First-principles data

Q: What does DFT (r2SCAN) give for Hf5Co6Zn in Immm, no. 71?
A: The ρλ product along the least favorable axis is 28.0 ×10⁻¹⁶ Ω m² and the current spin polarization is 75 %.